{"compound": "Sr5(PO4)3Cl", "space_group": "P63/m", "system": "at 300 K", "method": "r2SCAN", "third- to second-order force ratio F3/F2 in percent at classical thermal displacements": 14}
{"compound": "8H-BaMnO3", "space_group": "P63/mmc", "system": "at 300 K", "method": "r2SCAN+U", "third- to second-order force ratio F3/F2 in percent at classical thermal displacements": 14, "percentage contribution of four-phonon processes to the scattering of heat-carrying phonons": 10, "percentage contribution of tunneling to thermal conductivity": 12}
{"compound": "NaSi", "space_group": "C2/c", "system": "at 300 K", "method": "r2SCAN", "third- to second-order force ratio F3/F2 in percent at classical thermal displacements": 23, "percentage contribution of four-phonon processes to the scattering of heat-carrying phonons": 24, "percentage contribution of tunneling to thermal conductivity": 46}
{"compound": "LaMg2H7", "space_group": "P41212", "system": "at 300 K", "method": "r2SCAN", "third- to second-order force ratio F3/F2 in percent at classical thermal displacements": 19, "percentage contribution of four-phonon processes to the scattering of heat-carrying phonons": 4, "percentage contribution of tunneling to thermal conductivity": 9}
{"compound": "GaSnMoO6", "space_group": "P42nm", "system": "at 300 K", "method": "r2SCAN+U", "third- to second-order force ratio F3/F2 in percent at classical thermal displacements": 13, "percentage contribution of four-phonon processes to the scattering of heat-carrying phonons": 4, "percentage contribution of tunneling to thermal conductivity": 4}
{"compound": "Mg30NiFeO32", "space_group": "P4/mmm", "system": "at 600 K", "method": "r2SCAN+U", "third- to second-order force ratio F3/F2 in percent at classical thermal displacements": 18, "percentage contribution of four-phonon processes to the scattering of heat-carrying phonons": 7}
{"compound": "Ca2Mn(PO4)2·2H2O", "space_group": "P-1", "system": "at 300 K", "method": "r2SCAN+U", "third- to second-order force ratio F3/F2 in percent at classical thermal displacements": 15, "percentage contribution of four-phonon processes to the scattering of heat-carrying phonons": 9, "percentage contribution of tunneling to thermal conductivity": 13}
{"compound": "TiV3O8", "space_group": "P1", "system": "at 600 K", "method": "r2SCAN+U", "third- to second-order force ratio F3/F2 in percent at classical thermal displacements": 22, "percentage contribution of four-phonon processes to the scattering of heat-carrying phonons": 8, "percentage contribution of tunneling to thermal conductivity": 19}
{"compound": "PdBr2", "space_group": "C2/c", "system": "at 600 K", "method": "r2SCAN+rVV10", "third- to second-order force ratio F3/F2 in percent at classical thermal displacements": 28, "percentage contribution of four-phonon processes to the scattering of heat-carrying phonons": 33, "percentage contribution of tunneling to thermal conductivity": 11}
{"compound": "EuAl2S4", "space_group": "Cccm", "system": "at 600 K", "method": "r2SCAN", "third- to second-order force ratio F3/F2 in percent at classical thermal displacements": 23, "percentage contribution of four-phonon processes to the scattering of heat-carrying phonons": 15, "percentage contribution of tunneling to thermal conductivity": 9}
{"compound": "Ca6PtO8", "space_group": "Fm-3m", "system": "at 300 K", "method": "r2SCAN", "third- to second-order force ratio F3/F2 in percent at classical thermal displacements": 17, "percentage contribution of four-phonon processes to the scattering of heat-carrying phonons": 4, "percentage contribution of tunneling to thermal conductivity": 3}
{"compound": "monoclinic LaTaO4", "space_group": "P21/c", "system": "at 600 K", "method": "r2SCAN", "third- to second-order force ratio F3/F2 in percent at classical thermal displacements": 20, "percentage contribution of four-phonon processes to the scattering of heat-carrying phonons": 15, "percentage contribution of tunneling to thermal conductivity": 43}
{"compound": "Ba4SrS5", "space_group": "Immm", "system": "at 600 K", "method": "r2SCAN+rVV10", "third- to second-order force ratio F3/F2 in percent at classical thermal displacements": 27, "percentage contribution of four-phonon processes to the scattering of heat-carrying phonons": 12, "percentage contribution of tunneling to thermal conductivity": 9}
{"compound": "BaCu4TiO(PO4)4", "space_group": "P4212", "system": "at 300 K", "method": "r2SCAN", "third- to second-order force ratio F3/F2 in percent at classical thermal displacements": 14, "percentage contribution of four-phonon processes to the scattering of heat-carrying phonons": 11, "percentage contribution of tunneling to thermal conductivity": 21}
{"compound": "BaPb2BrF5", "space_group": "P4/nmm", "system": "at 300 K", "method": "r2SCAN", "third- to second-order force ratio F3/F2 in percent at classical thermal displacements": 23, "percentage contribution of four-phonon processes to the scattering of heat-carrying phonons": 22, "percentage contribution of tunneling to thermal conductivity": 31}
{"compound": "YSnF7", "space_group": "P21/c", "system": "at 300 K", "method": "r2SCAN", "third- to second-order force ratio F3/F2 in percent at classical thermal displacements": 18, "percentage contribution of four-phonon processes to the scattering of heat-carrying phonons": 13, "percentage contribution of tunneling to thermal conductivity": 24}
{"compound": "Bi2SnTe4", "space_group": "R-3m", "system": "at 300 K", "method": "r2SCAN+rVV10", "third- to second-order force ratio F3/F2 in percent at classical thermal displacements": 22, "percentage contribution of four-phonon processes to the scattering of heat-carrying phonons": 10, "percentage contribution of tunneling to thermal conductivity": 13}
{"compound": "Na2PtO2", "space_group": "Immm", "system": "at 600 K", "method": "r2SCAN", "third- to second-order force ratio F3/F2 in percent at classical thermal displacements": 28, "percentage contribution of four-phonon processes to the scattering of heat-carrying phonons": 21, "percentage contribution of tunneling to thermal conductivity": 3}
{"compound": "Sr2FePdO6", "space_group": "R-3", "system": "at 300 K", "method": "r2SCAN+U", "remark": "These force constants put the top of the spectrum at 605 cm⁻¹, where frozen waves give 657, so the fit is doubtful", "third- to second-order force ratio F3/F2 in percent at classical thermal displacements": 20, "percentage contribution of four-phonon processes to the scattering of heat-carrying phonons": 21, "percentage contribution of tunneling to thermal conductivity": 35}
{"compound": "MgS2O7", "space_group": "P-1", "system": "at 300 K", "method": "r2SCAN", "third- to second-order force ratio F3/F2 in percent at classical thermal displacements": 12}
{"compound": "Nb3Rh", "space_group": "Pm-3n", "system": "at 600 K", "method": "r2SCAN", "third- to second-order force ratio F3/F2 in percent at classical thermal displacements": 15, "percentage contribution of four-phonon processes to the scattering of heat-carrying phonons": 13, "percentage contribution of tunneling to thermal conductivity": 2}
{"compound": "Cs3(B12H12)Cl", "space_group": "R-3m", "system": "at 300 K", "method": "r2SCAN", "third- to second-order force ratio F3/F2 in percent at classical thermal displacements": 16}
{"compound": "D022 VAl3", "system": "at 600 K", "method": "r2SCAN", "third- to second-order force ratio F3/F2 in percent at classical thermal displacements": 16, "percentage contribution of four-phonon processes to the scattering of heat-carrying phonons": 23, "percentage contribution of tunneling to thermal conductivity": 2}
{"compound": "YMoB4", "space_group": "Pbam", "system": "at 300 K", "method": "r2SCAN", "third- to second-order force ratio F3/F2 in percent at classical thermal displacements": 12, "percentage contribution of four-phonon processes to the scattering of heat-carrying phonons": 2, "percentage contribution of tunneling to thermal conductivity": 1}
{"compound": "Cu2CdSiS4", "space_group": "I-42m", "system": "at 600 K", "method": "r2SCAN", "third- to second-order force ratio F3/F2 in percent at classical thermal displacements": 28, "percentage contribution of four-phonon processes to the scattering of heat-carrying phonons": 27, "percentage contribution of tunneling to thermal conductivity": 11}
{"compound": "BaSrTeSe", "space_group": "R3m", "system": "at 600 K", "method": "r2SCAN+rVV10", "third- to second-order force ratio F3/F2 in percent at classical thermal displacements": 27, "percentage contribution of four-phonon processes to the scattering of heat-carrying phonons": 20, "percentage contribution of tunneling to thermal conductivity": 5}
{"compound": "Lu3(SeO3)4F", "space_group": "P63", "system": "at 300 K", "method": "r2SCAN", "third- to second-order force ratio F3/F2 in percent at classical thermal displacements": 15, "percentage contribution of four-phonon processes to the scattering of heat-carrying phonons": 28, "percentage contribution of tunneling to thermal conductivity": 27}
{"compound": "Li2Si3O7", "space_group": "Pbcm", "system": "at 300 K", "method": "r2SCAN", "third- to second-order force ratio F3/F2 in percent at classical thermal displacements": 14, "percentage contribution of four-phonon processes to the scattering of heat-carrying phonons": 22, "percentage contribution of tunneling to thermal conductivity": 18}
{"compound": "Bi2AsS2", "space_group": "C2/m", "system": "at 600 K", "method": "r2SCAN+rVV10", "third- to second-order force ratio F3/F2 in percent at classical thermal displacements": 26, "percentage contribution of four-phonon processes to the scattering of heat-carrying phonons": 20, "percentage contribution of tunneling to thermal conductivity": 15}
{"compound": "Cu3TeS3Cl", "space_group": "R3m", "system": "at 300 K", "method": "r2SCAN", "third- to second-order force ratio F3/F2 in percent at classical thermal displacements": 26, "percentage contribution of four-phonon processes to the scattering of heat-carrying phonons": 32, "percentage contribution of tunneling to thermal conductivity": 11}
{"compound": "Cu2MgO4", "space_group": "I41/a", "system": "at 600 K", "method": "r2SCAN", "third- to second-order force ratio F3/F2 in percent at classical thermal displacements": 20, "percentage contribution of four-phonon processes to the scattering of heat-carrying phonons": 22, "percentage contribution of tunneling to thermal conductivity": 21}
{"compound": "Ba2CuO2Se", "space_group": "P4/mmm", "system": "at 600 K", "method": "r2SCAN", "third- to second-order force ratio F3/F2 in percent at classical thermal displacements": 26, "percentage contribution of four-phonon processes to the scattering of heat-carrying phonons": 14, "percentage contribution of tunneling to thermal conductivity": 7}